{"compound": "sodium yttrium platinum oxide (Na3Y3PtO8)", "space_group": "R-3m, rhombohedral", "method": "r²SCAN", "nearest-neighbour Pt–O distance [Å]": 2.08, "nearest-neighbour Y–O distance [Å]": 2.24, "nearest-neighbour Na–O distance [Å]": 2.46}
{"compound": "intermetallic La6Mg23", "space_group": "Fm-3m, cubic", "method": "r²SCAN", "shortest Mg–Mg distance [Å]": 2.98, "nearest-neighbour La–Mg distance [Å]": 3.57}
{"compound": "Ba4PSe2Cl", "space_group": "P2/m", "method": "r²SCAN+rVV10", "nearest-neighbour Ba–P distance [Å]": 3.18, "nearest-neighbour Ba–Se distance [Å]": 3.24, "nearest-neighbour Ba–Cl distance [Å]": 3.28}
{"compound": "Tl3Mn2CrSe6", "space_group": "C2/m", "method": "r²SCAN", "nearest-neighbour Cr–Se distance [Å]": 2.58, "nearest-neighbour Mn–Se distance [Å]": 2.61, "nearest-neighbour Tl–Se distance [Å]": 3.20}
{"compound": "copper uranium oxide (CuU3O10)", "space_group": "P-1, triclinic", "method": "r²SCAN+U", "nearest-neighbour U–O distance [Å]": 1.80, "nearest-neighbour Cu–O distance [Å]": 1.96}
{"compound": "Cu2ZnSiTeS3", "space_group": "Cm, monoclinic", "method": "r²SCAN", "nearest-neighbour Si–S distance [Å]": 2.16, "nearest-neighbour Cu–S distance [Å]": 2.30, "nearest-neighbour Zn–S distance [Å]": 2.35, "nearest-neighbour Si–Te distance [Å]": 2.49}
{"compound": "LaY6Sc", "space_group": "P4/mmm", "method": "r²SCAN", "nearest-neighbour Y–Sc distance [Å]": 3.53, "shortest Y–Y distance [Å]": 3.53, "nearest-neighbour La–Y distance [Å]": 3.60}
{"compound": "ZnSiAsP", "space_group": "Cc, monoclinic", "method": "r²SCAN", "nearest-neighbour Si–P distance [Å]": 2.26, "nearest-neighbour Si–As distance [Å]": 2.35, "nearest-neighbour Zn–P distance [Å]": 2.36}
{"compound": "CaTi2Rh3", "space_group": "P4/mmm", "method": "r²SCAN", "nearest-neighbour Ti–Rh distance [Å]": 2.56, "shortest Ca–Ca distance [Å]": 3.09}
{"compound": "intermetallic Pd3InSn2", "space_group": "Cmcm, orthorhombic", "method": "r²SCAN", "nearest-neighbour Pd–Sn distance [Å]": 2.73, "nearest-neighbour Pd–In distance [Å]": 2.76}
{"compound": "NaTl3Be2F8", "space_group": "P-3m1", "method": "r²SCAN", "nearest-neighbour Be–F distance [Å]": 1.52, "nearest-neighbour Na–F distance [Å]": 2.31, "nearest-neighbour Tl–F distance [Å]": 2.60}
{"compound": "intermetallic LaMg2Ag2In2", "space_group": "R-3m, rhombohedral", "method": "r²SCAN", "nearest-neighbour Ag–In distance [Å]": 2.82, "nearest-neighbour Mg–Ag distance [Å]": 2.83, "nearest-neighbour La–In distance [Å]": 3.35}
{"compound": "hafnium zirconium carbide (HfZr5C5)", "space_group": "C2/m, monoclinic", "method": "r²SCAN", "nearest-neighbour Zr–C distance [Å]": 2.25, "nearest-neighbour Hf–C distance [Å]": 2.35}
{"compound": "intermetallic Y4IrZn3", "space_group": "P4/mmm, tetragonal", "method": "r²SCAN", "nearest-neighbour Y–Ir distance [Å]": 2.98, "nearest-neighbour Y–Zn distance [Å]": 3.05}
{"compound": "intermetallic Ca2Au5Ga3", "space_group": "P-4m2, tetragonal", "method": "r²SCAN", "nearest-neighbour Au–Ga distance [Å]": 2.46, "shortest Ga–Ga distance [Å]": 2.59, "shortest Au–Au distance [Å]": 2.81, "nearest-neighbour Ca–Au distance [Å]": 3.14}
{"compound": "MgCdS2", "space_group": "P1", "method": "r²SCAN", "nearest-neighbour Mg–S distance [Å]": 2.44, "nearest-neighbour Cd–S distance [Å]": 2.52}
{"compound": "CrCl3·6H2O", "space_group": "C2/c, monoclinic", "method": "r²SCAN+U+rVV10", "nearest-neighbour O–H distance [Å]": 0.97, "nearest-neighbour Cr–O distance [Å]": 2.00, "nearest-neighbour H–Cl distance [Å]": 2.12, "nearest-neighbour Cr–Cl distance [Å]": 2.30}
{"compound": "Y2RhIr3Ga4", "space_group": "P-4m2", "method": "r²SCAN", "nearest-neighbour Ir–Ga distance [Å]": 2.43, "nearest-neighbour Rh–Ga distance [Å]": 2.46, "nearest-neighbour Y–Rh distance [Å]": 3.18}
{"compound": "intermetallic Ca3Co2Sn7", "space_group": "Cmmm, orthorhombic", "method": "r²SCAN", "nearest-neighbour Co–Sn distance [Å]": 2.46, "nearest-neighbour Ca–Sn distance [Å]": 3.25}
{"compound": "praseodymium tantalum oxide (PrTa3O9)", "space_group": "P2_1/m, monoclinic", "method": "r²SCAN", "nearest-neighbour Ta–O distance [Å]": 1.84, "nearest-neighbour Pr–O distance [Å]": 2.46}
{"compound": "titanium manganese aluminum carbide (Ti2Mn4Al3C3)", "space_group": "C2/c, monoclinic", "method": "r²SCAN", "nearest-neighbour Mn–C distance [Å]": 1.98, "nearest-neighbour Ti–C distance [Å]": 2.12, "nearest-neighbour Mn–Al distance [Å]": 2.64}
{"compound": "strontium tin telluride (SrSn2Te3)", "space_group": "Pmc2_1, orthorhombic", "method": "r²SCAN+rVV10", "nearest-neighbour Sn–Te distance [Å]": 2.92, "nearest-neighbour Sr–Te distance [Å]": 3.35}
{"compound": "Rb2Ba(SeO3)2", "space_group": "R-3m", "method": "r²SCAN+rVV10", "nearest-neighbour Se–O distance [Å]": 1.70, "nearest-neighbour Ba–O distance [Å]": 2.59, "nearest-neighbour Rb–O distance [Å]": 3.11}
{"compound": "nickel(III) sulfate", "space_group": "R-3, rhombohedral", "method": "r²SCAN+U", "nearest-neighbour S–O distance [Å]": 1.45, "nearest-neighbour Ni–O distance [Å]": 1.93}